compound	symmetry	system	theory	result
CdHgSeTe	R3m	biaxial ε_∥ = +1%, (0001) plane	GGA-PBEsol	calculated energy band gap 0.0 eV
La7Mo7O30	R-3	-	r2SCAN+U	shortest Mo–O distance 1.78 Å; shortest La–O distance 2.45 Å
Hf2NiRuSb2	I-42d	-	r²SCAN	electron effective mass in the ab plane 0.63 mₑ; m_e* along c 1.2 mₑ
CrGa2	P6/mmm	-	MACE-MPA-0 (machine-learned potential)	minimum optical phonon frequency ω_min at the Γ point (imaginary modes negative) 30.75 cm^-1